Calculated properties

Ru2PtBa6O12Cl2 (#164) | r2SCAN | rms displacement at 298 K (O, c): 0.115 Å | rms displacement at 298 K (O, perpendicular to c): 0.108 Å | rms displacement at 298 K (Cl, c): 0.106 Å | rms displacement at 298 K (Cl, perpendicular to c): 0.191 Å
lanthanum gallium selenide (La5GaSe8) (#82) | r2SCAN+SOC | undoped Seebeck coefficient (900 K): 153 μV/K
GaAgGeS4 (#82) | LDA | energy of formation: -0.55 eV per atom
CrPd15Sn4 intermetallic (#123) | r2SCAN | mean Bader charge (Cr): 1.03 e | mean Bader charge (Pd): -0.30 e | mean Bader charge (Sn): 0.87 e
orthorhombic Ag2SO4 (#70) | an optimally tuned hybrid (PBE-based, with a spin-orbit correction) | theoretical excess of the least direct gap over the band gap, by the optimally tuned hybrid: 0.29 eV
titanium monosilicide/boron arsenide (001) | r2SCAN with HSE06 band edges (remark: this method failed a lab check: a barrier's change between two contacts on one III–V crystal; this method failed a lab check: a barrier's change between two nitrides or other such compounds on Si or Ge) | electron barrier: 0.943 eV | hole barrier: 0.818 eV
Al2Ga2In2Mn3Te12 (#25) | r2SCAN+rVV10 | energy of formation: -0.45 eV per atom
NiRhRuO6 (P-31c) | r2SCAN+U | distance to the next valence band of its spin: 0.01 eV
ReI3 (P21/m), interstitial H, in the growth that favours it most | r2SCAN+rVV10 with HSE06 band edges | formation energy with Fermi level at valence band top (charge 0): 1.60 eV | formation energy with Fermi level at valence band top (charge -1): 2.54 eV
thallium mercury palladium fluoride (Tl2HgPdF6) (#225) | r2SCAN | largest spin moment within a sphere: 1.30 μB
IrBrF2 (#12) | r2SCAN+rVV10 | energy above hull: 57 meV/atom | cohesive energy: 3.81 eV/atom | density: 7.43 g/cm³ | formation energy with spin-orbit coupling: -1.118 eV/atom
Al3W2V intermetallic (#123), lattice parameters set to Ta3W2V values | SevenNet-0 (machine-learned potential) | lowest optical phonon at the zone centre (negative if imaginary): 46.52 cm⁻¹